1. Cs₃ThPu₂Se₆ in C2/m: r²SCAN+rVV10 density of states at the Fermi level with spin-orbit coupling 0.82 per eV per atom
2. Fe3Ir in P4/mmm: DFT-r2SCAN density of states at the Fermi level with spin-orbit coupling 0.37 per eV per atom, E_coh with spin-orbit coupling 5.21 eV per atom
3. K₂GdIrO₆ in Fm3̄m: DFT-r2SCAN density of states at the Fermi level with spin-orbit coupling 0.44 per eV per atom
4. CoNi₅Pt₆ in Immm: DFT-r2SCAN density of states at the Fermi level with spin-orbit coupling 0.94 per eV per atom, E_coh with spin-orbit coupling 4.99 eV per atom